Simulation summary

A substitutional Ir impurity at the vanadium site in scandium vanadium oxide (ScVO₄) (C2/c, No. 15) (substitution level 1/4) was studied in r2SCAN, where its net magnetic moment of the simulation cell (spin only) equals 1.999 μB and its maximum local spin moment equals 1.107 μB.